Simulation summary

Task: estimate the r²SCAN result for In$_{2}$Ag$_{2}$TeSe$_{3}$ [#5].
Answer: isotropic average of the electronic dielectric tensor 8.80, orientationally averaged static dielectric constant ε(0) 11.7, average polar optical phonon energy ħω_po 23 meV and mean phonon frequency 15 meV